Simulation summary

r2SCAN run on orthorhombic Mg₂Ir₂Ge (No. 71) finished: Bader partial charge averaged over Mg sites = 1.62 e, Bader partial charge averaged over Ir sites = -1.74 e, Bader partial charge averaged over Ge sites = 0.25 e
r2SCAN run on hexagonal Nb₂RuZn₃ (No. 194) finished: Bader partial charge averaged over Nb sites = 0.87 e, Bader partial charge averaged over Ru sites = -1.12 e, Bader partial charge averaged over Zn sites = -0.21 e
r2SCAN run on M23C6-type Mo₂Cr₂₁C₆ finished: Bader partial charge averaged over Mo sites = 0.10 e, Bader partial charge averaged over Cr sites = 0.48 e, Bader partial charge averaged over C sites = -1.71 e
r2SCAN run on orthorhombic Al₃O₃N (No. 62) finished: Bader partial charge averaged over Al sites = 2.56 e, Bader partial charge averaged over O sites = -1.75 e, Bader partial charge averaged over N sites = -2.42 e
r2SCAN run on monoclinic Au₃In₂Sn₂ (No. 12) finished: Bader partial charge averaged over Au sites = -0.82 e, Bader partial charge averaged over In sites = 0.54 e, Bader partial charge averaged over Sn sites = 0.68 e
r²SCAN+rVV10 run on Rb2YNpTe4 (P2/m) finished: Bader partial charge averaged over Rb sites = 0.78 e, Bader partial charge averaged over Y sites = 1.89 e, Bader partial charge averaged over Np sites = 1.69 e, Bader partial charge averaged over Te sites = -1.28 e
r2SCAN run on Zr2Ni2Ga (P4/mbm) finished: Bader partial charge averaged over Zr sites = 1.51 e, Bader partial charge averaged over Ni sites = -1.22 e, Bader partial charge averaged over Ga sites = -0.58 e
r2SCAN run on Ag2NbVS4 (P-6m2) finished: Bader partial charge averaged over Ag sites = 0.31 e, Bader partial charge averaged over Nb sites = 1.53 e, Bader partial charge averaged over V sites = 1.46 e, Bader partial charge averaged over S sites = -0.90 e
r²SCAN+rVV10 run on AlCrTe4 (P2/m) finished: Bader partial charge averaged over Al sites = 1.87 e, Bader partial charge averaged over Cr sites = 0.95 e, Bader partial charge averaged over Te sites = -0.70 e
r2SCAN run on rhombohedral Al₃CrS₆ (No. 146) finished: Bader partial charge averaged over Al sites = 2.37 e, Bader partial charge averaged over Cr sites = 1.41 e, Bader partial charge averaged over S sites = -1.42 e
r²SCAN+U+rVV10 run on rhombohedral FeSnF₆·6H₂O (No. 148) finished: Bader partial charge averaged over Fe sites = 1.58 e, Bader partial charge averaged over Sn sites = 2.84 e, Bader partial charge averaged over O sites = -1.26 e, Bader partial charge averaged over H sites = 0.64 e, Bader partial charge averaged over F sites = -0.76 e
r2SCAN run on trigonal TiV₃Ga₂C₂ (No. 156) finished: Bader partial charge averaged over Ti sites = 1.46 e, Bader partial charge averaged over V sites = 1.23 e, Bader partial charge averaged over Ga sites = -0.72 e, Bader partial charge averaged over C sites = -1.85 e